Computed values

r2SCAN gives BaSrZn (P4/mmm) (in the BaCaZn lattice) a mean distance to the nearest neighbour of 3.338 Å and a mean distance from the Sr site to its 5 nearest neighbours of 3.376 Å.